DFT results

RbLi3TiS4 (space group P-43m) by HSEsol => unit cell volume 232.4 Å³, number of atoms in the cell 9
V2TiSrO8 (space group P-3m1) by PET-MAD-S 1.6 (machine-learned potential) => conventional cell volume (12 atoms) 175.4 Å³
TaBiSn2O6 (space group Amm2) by MACE-MPA-0 (machine-learned potential) => cell volume V (20 atoms) 352.2 Å³, volume per atom 17.61 Å³
InZr3 (space group Pm-3n) by r²SCAN => volume of the unit cell (Z = 2) 179.9 Å³
ZnBa3P2S (space group P4/mmm) by PBE => cell volume V (Z = 1) 236.8 Å³, volume per atom 33.82 Å³
Pb2Zn2CaBa (space group P-3m1) by PET-OMAD-S (machine-learned potential) => volume of the conventional unit cell 165.8 Å³, number of atoms in the cell 6
TaNbO5 (space group I4mm) by LDA => unit-cell volume 259.7 Å³, number of formula units Z 2
ZrHfS4 (space group P2/m) by PBE+D3(BJ) => cell volume V 130.0 Å³, number of formula units Z 1
α-quartz GeO2 (space group P3121) by r²SCAN+U+rVV10 => volume of the unit cell (Z = 3) 118.6 Å³
SnHf2 (space group I4/mcm) by r²SCAN => conventional cell volume (Z = 4) 264.9 Å³, volume per atom 22.08 Å³
zirconium tritelluride (ZrTe3) (space group P21/m) by r²SCAN+rVV10 => unit cell volume (8 atoms) 237.3 Å³
Bi2Sb4Te9 (space group Cm) by PBE+D3(BJ) => volume of the unit cell (Z = 2) 966.5 Å³
Sn3S2I2 (space group C2/m) by r²SCAN+rVV10 => unit cell volume 462.5 Å³, number of formula units Z 2
CoYP2 (space group I-4m2) by PET-OMat-S (machine-learned potential) => volume of the unit cell (8 atoms) 132.1 Å³
MnBiF6 (space group R-3) by r²SCAN => unit cell volume (hexagonal axes, 24 atoms) 365.9 Å³, volume per atom 15.25 Å³
Hf8C3N5 (space group I4/mmm) by r²SCAN => unit cell volume (32 atoms) 381.4 Å³
La2BaSe3 (space group P-3m1) by r²SCAN => cell volume V (6 atoms) 184.5 Å³
ordered ZnS0.5Te0.5 (space group I-42d) by PBEsol => conventional cell volume (16 atoms) 371.5 Å³
Ba2GaHP4O14 (space group P-1) by r²SCAN => unit cell volume 278.1 Å³, number of formula units Z 1, volume per atom 12.64 Å³
ordered CGe2.5Si2.5 (space group Pm) by MACE-MPA-0 (machine-learned potential) => cell volume (12 atoms) 215.3 Å³, volume per atom 17.94 Å³
cubic STO (space group Pm-3m) by PET-OMAD-S (machine-learned potential) => volume of the unit cell (5 atoms) 58.85 Å³, volume per atom 11.77 Å³
Rh3LaGe2 (space group Imma) by r²SCAN => unit cell volume (24 atoms) 417.6 Å³
HfBaH6 (space group R-3m) by PBE => unit cell volume (hexagonal axes, 24 atoms) 221.1 Å³
NiCoF4 (space group Cmmm) by PBE => conventional cell volume (12 atoms) 141.1 Å³, volume per atom 11.76 Å³
MoZnN2 (space group R3m) by r²SCAN => unit cell volume (hexagonal axes, 12 atoms) 117.8 Å³
Cu2Sb3 (space group R-3c) by PBEsol => unit cell volume (hexagonal axes) 631.2 Å³, number of atoms in the cell 30
In2GeS (space group Pmn21) by PET-OMat-S+D3(BJ) (machine-learned potential) => cell volume 223.9 Å³, number of atoms in the cell 8
TiUCdO6 (space group P-31c) by r²SCAN => volume of the unit cell (18 atoms) 236.2 Å³, volume per atom 13.12 Å³
tellurium trioxide (TeO3) (space group P6322) by r²SCAN => cell volume V (Z = 2) 87.68 Å³
CoFeMnTi (space group F-43m) by r²SCAN => unit cell volume 200.0 Å³, number of formula units Z 4
orthorhombic barium indate by SevenNet-0+D3(BJ) (machine-learned potential) => cell volume 625.6 Å³, number of atoms in the cell 36
Ti2ZrHfS8 (space group P2/m) by BEEF-vdW => cell volume 272.8 Å³, number of formula units Z 1